Simulation summary

KIrCl6 [F-43m] by r2SCAN+rVV10 → conventional cell volume (Z = 4) 866.2 Å³
Si2H6S [I41md] by r2SCAN+D4 → unit cell volume (36 atoms) 1038 Å³
BiInO3 [Pcca] by GGA-PBEsol → unit cell volume (20 atoms) 308.1 Å³
BaFe2(SeO3)4 [P2/c] by r2SCAN+U → volume of the conventional unit cell (Z = 2) 565.1 Å³
ceria (CeO2) by revPBE → unit-cell volume 165.8 Å³, number of formula units Z 4
ordered Ga0.5Al0.5N [Pm] by MACE-MPA-0 (machine-learned potential) → unit cell volume (12 atoms) 108.8 Å³
TaW3CN3 [P3m1] by HSE06 → unit cell volume (Z = 1) 97.25 Å³
FeCo7 [P-6m2] by SevenNet-l3i5 (machine-learned potential) → cell volume V 86.52 Å³, number of atoms in the cell 8, volume per atom 10.81 Å³
Co2MnSc6O12 [I41/amd] by r2SCAN+U+rVV10 → cell volume 1007 Å³, number of atoms in the cell 84
Pt2Ti13N12 [I4/mmm] by r²SCAN → unit cell volume 567.0 Å³, number of atoms in the cell 54
PbH4 [C2/c] by optB88-vdW → volume of the conventional unit cell 317.9 Å³, number of atoms in the cell 20, volume per atom 15.90 Å³
MgMoIr2 [P4/mmm] by PET-OMAD-S (machine-learned potential) → conventional cell volume (Z = 1) 58.76 Å³
CaPb2S3 [C2/m] by r2SCAN+rVV10 → volume of the conventional unit cell (24 atoms) 605.0 Å³
Tc5Ge2As5 [P-4n2] by r2SCAN+rVV10 → volume of the unit cell 769.0 Å³, number of formula units Z 4
L10 NiPt [P4/mmm] by EAM (force field) → volume of the unit cell 25.22 Å³, number of formula units Z 1
LuAgMo2O8 [P-3m1] by PET-MAD-S 1.6+D3(BJ) (machine-learned potential) → unit-cell volume (12 atoms) 193.9 Å³